With r2SCAN meta-GGA, we obtain for Y7Ir2Se2 [Imm2] a shear modulus of 35.4 GPa, a Young's modulus of 91.3 GPa, a Poisson ratio of 0.29, a density of 7.00 g/cm³, a hydrostatic bulk modulus of 71.1 GPa and a universal anisotropy index of 0.34. With PBEsol+D3(BJ), we obtain for GeI3F [Pnma] (at 4.5 GPa) a theoretical smallest direct gap of 1.688 eV. With r2SCAN meta-GGA, we obtain for Pt2Pd7 [P-31m] a site moments (Pt) of 0.45 μB. Calculations on VCa6N5 [P6_3/mcm] with r2SCAN meta-GGA yield a field gradient Vzz (Ca) of 3.22 ×10²¹ V/m², a field gradient's asymmetry (Ca) of 0.18, a quadrupole coupling size (Ca) of 3.18 MHz, a highest NQR line (Ca) of 0.678 MHz, a field gradient Vzz (V) of 14.3 ×10²¹ V/m² and a field gradient's asymmetry (V) of 0.00. With r2SCAN meta-GGA, we obtain for Rh5Nb2Si [Pbam] a unscreened plasma energy of free electrons of 2.52 eV, a least unscreened plasma energy over polarisations of 2.44 eV, a lowest plasmon of 23.69 eV, a sunlight absorbed by an opaque piece of 43 %, a daylight through a 10 nm film of 13 % and a width of hyperbolic range of 0.00 eV. With HSE06 hybrid DFT, we obtain for SnMnRb2I6 [R-3] a theoretical least direct gap of 2.47 eV and a theoretical band gap with spin-orbit coupling of 2.33 eV. With DFT-LDA, we obtain for 4H-Ge [P63/mmc] (-2.4% uniaxial strain along [11-20]) a lowest optical phonon at the zone centre (negative if imaginary) of 46.39 cm⁻¹. With r2SCAN meta-GGA, we obtain for SnHf4MgC2 [P-6m2] a permittivity at 633 nm (ε1) of -4.7 and a permittivity at 633 nm (ε2) of 18. Calculations on NaC6O2Br4 [P2_1/c] with r2SCAN+rVV10 yield a rms displacement along one axis at 0 K (Na) of 0.075 Å, a rms displacement along one axis at 0 K (C) of 0.058 Å, a rms displacement along one axis at 0 K (O) of 0.068 Å and a rms displacement along one axis at 0 K (Br) of 0.052 Å. With r2SCAN meta-GGA, we obtain for ScRu3Al2 [P-3m1] a density of 7.81 g/cm³, an energy above competing phases of 8 meV/atom, a cohesive energy of 5.67 eV/atom and a states at Fermi level of 0.77 per eV per atom. With r2SCAN+U, we obtain for a statistically disordered mixed crystal of V0.5Fe1.5O3 [R-3c] an energy of formation of -1.9 eV per atom. With r2SCAN meta-GGA, we obtain for the (110) facet of SnMgHo [I4/mmm] (outermost layer HoSn, subsurface Mg) a work function of 4.2 eV.